Calculated properties

CaV(BO3)2 (No. 2); hybrid DFT (HSE06); calculated smallest direct gap 2.73 eV
FeAt2 (No. 72); hybrid DFT (HSE06); calculated smallest direct gap 1.86 eV; calculated E_gap with SO coupling 1.85 eV